DFT results

Task: estimate the r2SCAN+U result for FeAgCs2F6 (space group Fm-3m).
Answer: mass per unit volume 5.22 g cm⁻³ and formation energy ΔEcp relative to the most competing phases -31 meV/atom

Q: What does LDA give for TaHfC2 (space group P-3m1) (remark: doubtful: it includes the strain energy of another functional's geometry)?
A: The ΔHf is -0.4 eV atom⁻¹.

Q: What does PBEsol give for Al2InN3 (space group I-4m2) (remark: without LO-TO splitting)?
A: The ω_max(Γ) is 714 cm-1.

Task: estimate the r²SCAN result for BiTi5Sb4 (space group P-3m1).
Answer: mass per unit volume 6.93 g cm⁻³, formation energy ΔEcp relative to the most competing phases 12 meV/atom, cohesive energy 4.08 eV atom⁻¹ and Fermi-level density of states 0.77 per eV per atom

Task: estimate the r²SCAN result for AgNO3 (space group R-3c) (at the lattice parameters of NaNO3).
Answer: calculated bandgap energy 1.8 eV

Task: estimate the r2SCAN+rVV10 result for Cs2ZrI6 (space group Fm-3m).
Answer: mass per unit volume 4.76 g cm⁻³, formation energy ΔEcp relative to the most competing phases -83 meV/atom and cohesive energy 3.28 eV atom⁻¹

Q: What does r²SCAN give for La2GeAs (space group I4_1/amd)?
A: The mass per unit volume is 5.85 g cm⁻³, the formation energy ΔEcp relative to the most competing phases is 117 meV/atom, the cohesive energy is 4.93 eV atom⁻¹ and the Fermi-level density of states is 0.70 per eV per atom.

Q: What does PBE give for hexagonal close-packed Mg (+3% (0001) biaxial strain)?
A: The bulk resistivity × MFP, basal plane is 10.01 10⁻¹⁶ Ω m², the out-of-plane (c-axis) ρλ product is 9.813 10⁻¹⁶ Ω m² and the half-trace of the in-plane stress tensor (compression negative) is 1.837 GPa.

Q: What does r²SCAN give for Ir2BaB2H (space group I4mm)?
A: The mass per unit volume is 10.26 g cm⁻³, the formation energy ΔEcp relative to the most competing phases is -30 meV/atom, the cohesive energy is 5.77 eV atom⁻¹ and the Fermi-level density of states is 0.37 per eV per atom.

Q: What does r²SCAN give for MgP (space group Fm-3m)?
A: The lowest principal plasma energy is 6.18 eV, the fraction of incident solar radiation absorbed by a flat surface is 26 %, the −Re(ε)/Im(ε) at a wavelength of 532 nm is 2.27, the reflectance at 532 nm is 73 %, the daylight transmittance at a film thickness of 10 nm is 73 % and the reflectance difference between polarizations at 532 nm is 0 points.

Q: What does HSE06@PBE give for ordered In0.75Ga0.125Al0.125N (space group Pm) (at 6 GPa)?
A: The calculated bandgap energy is 1.1 eV.

Task: estimate the r²SCAN result for ZrPdSi (space group F-43m).
Answer: calculated minimum direct band gap 1.469 eV

Q: What does PBE+D3 give for B3 ZnO (+2.4% (001) biaxial strain)?
A: The lowest optical phonon frequency at Γ (imaginary shown as negative) is 366.4 cm-1.

Q: What does LDA give for Ag3In (space group Pmm2)?
A: The lowest optical phonon frequency at Γ (imaginary shown as negative) is 62.72 cm-1.

Task: estimate the r2SCAN+D4 result for Na3LiH4 (space group Pm-3m).
Answer: mean electronic dielectric constant ε∞ 3.018

Task: estimate the r2SCAN+D4 result for CH3BF2 (space group P21/m).
Answer: mass per unit volume 1.45 g cm⁻³ and formation energy ΔEcp relative to the most competing phases 3 meV/atom